Crystal; Symmetry; System; Functional; Remark; Result
HgSe₂Zn; Cm; mobile electrons; r2SCAN with spin–orbit coupling; The undoped crystal's own electrons and holes change the coefficient by 10 μV/K or more up to 10¹⁸ per cm³ at 900 K, and the second set's often at heavier doping and lower temperature too. Those values hang on the gap, and on giving electrons and holes the same relaxation time. r2SCAN usually makes a gap too narrow. HSE06 gives these bands a gap of 0.84 eV; "largest ratio of power factor to scattering time at 300 K 0.81 ×10¹⁰ W/(m K² s); largest ratio of power factor to scattering time at 600 K 2.3 ×10¹⁰ W/(m K² s); largest ratio of power factor to scattering time at 900 K 4.4 ×10¹⁰ W/(m K² s)"
Ca₂NPSr; P4/mmm; mobile electrons; r2SCAN with spin–orbit coupling; The undoped crystal's own electrons and holes change the coefficient by 10 μV/K or more up to 10¹⁸ per cm³ at 900 K, and the second set's often at heavier doping and lower temperature too. Those values hang on the gap, and on giving electrons and holes the same relaxation time. r2SCAN usually makes a gap too narrow. HSE06 gives these bands a gap of 1.17 eV; "highest power factor normalised by the relaxation time at 600 K with a Seebeck coefficient of magnitude no less than 100 microvolts per K 11 ×10¹⁰ W/(m K² s); highest power factor normalised by the relaxation time at 900 K with a Seebeck coefficient of magnitude no less than 100 microvolts per K 23 ×10¹⁰ W/(m K² s)"
Bi₂S₃Sb₂; R3̄m; mobile electrons; HSE06 with spin–orbit coupling; -; "largest ratio of power factor to scattering time at 300 K 16 ×10¹⁰ W/(m K² s); largest ratio of power factor to scattering time at 600 K 40 ×10¹⁰ W/(m K² s); largest ratio of power factor to scattering time at 900 K 57 ×10¹⁰ W/(m K² s)"
B₄BaO₁₂Sb₂; C2/c; p-type transport; r2SCAN with spin–orbit coupling; The holes are so heavy that they may hop rather than move in bands, which the calculation assumes; "largest ratio of power factor to scattering time at 300 K 5.4 ×10¹⁰ W/(m K² s); largest ratio of power factor to scattering time at 600 K 7.2 ×10¹⁰ W/(m K² s); largest ratio of power factor to scattering time at 900 K 7.2 ×10¹⁰ W/(m K² s)"
Ba₄BiOP; I4mm; p-type transport; r2SCAN with spin–orbit coupling; The undoped crystal's own electrons and holes change the coefficient by 10 μV/K or more up to 10¹⁸ per cm³ at 600 K and up to 10¹⁹ at 900 K, and the second set's often at heavier doping and lower temperature too. Those values hang on the gap, and on giving electrons and holes the same relaxation time. r2SCAN usually makes a gap too narrow. HSE06 gives these bands a gap of 0.69 eV; "largest ratio of power factor to scattering time at 300 K 3.0 ×10¹⁰ W/(m K² s); largest ratio of power factor to scattering time at 600 K 7.5 ×10¹⁰ W/(m K² s); largest ratio of power factor to scattering time at 900 K 12 ×10¹⁰ W/(m K² s)"
AsCs₂LiO₄; Cmc2₁; p-type transport; r2SCAN with spin–orbit coupling; The holes are so heavy that they may hop rather than move in bands, which the calculation assumes; "largest ratio of power factor to scattering time at 300 K 9.9 ×10¹⁰ W/(m K² s); largest ratio of power factor to scattering time at 600 K 11 ×10¹⁰ W/(m K² s); largest ratio of power factor to scattering time at 900 K 11 ×10¹⁰ W/(m K² s)"
Mg3Te2Se; Cc; electrons; HSE06 with spin–orbit coupling; -; "highest power factor normalised by the relaxation time at 300 K with a Seebeck coefficient of magnitude no less than 100 microvolts per K 1.8 ×10¹⁰ W/(m K² s); highest power factor normalised by the relaxation time at 600 K with a Seebeck coefficient of magnitude no less than 100 microvolts per K 12 ×10¹⁰ W/(m K² s)"
As₂BaMg; Fmm2; mobile electrons; HSE06 with spin–orbit coupling; -; "highest power factor normalised by the relaxation time at 600 K with a Seebeck coefficient of magnitude no less than 100 microvolts per K 25 ×10¹⁰ W/(m K² s); highest power factor normalised by the relaxation time at 900 K with a Seebeck coefficient of magnitude no less than 100 microvolts per K 44 ×10¹⁰ W/(m K² s)"